crystal, space group, case, functional, result
Ca₂LaAg₄, #71, -, r²SCAN, imaginary part of the dielectric constant due to interband transitions at 0.5 eV 76; imaginary part of the dielectric constant due to interband transitions at 0.75 eV 53; imaginary part of the dielectric constant due to interband transitions at 1 eV 38; imaginary part of the dielectric constant due to interband transitions at 1.25 eV 22; imaginary part of the dielectric constant due to interband transitions at 1.5 eV 13; imaginary part of the dielectric constant due to interband transitions at 2 eV 8.2
Ba₃TeO₆, #14, -, r2SCAN + SOC, "bandgap (r2SCAN, SOC included) 4.12 eV"
Cs₅AuO₂Se, #123, on the lattice of Cs5AuO2Te, GGA-PBEsol, lowest zone-centre optic mode frequency (negative when imaginary) 23.25 cm^-1
Mn₅B₂As, #140, -, r²SCAN, μ_B -0.17 μB; μ_As -0.11 μB